We ran HSE06 on AuFe2Zn in P4/mmm, no. 123 and found that its shear sound speed (polycrystalline) is 2.286 km s⁻¹ and its Debye temperature (elastic) is 312.0 K.

We ran r²SCAN on In2SbAsS6 in Pmn21, no. 31 and found that its shear sound speed (polycrystalline) is 1.659 km s⁻¹ and its Debye temperature (elastic) is 189.3 K.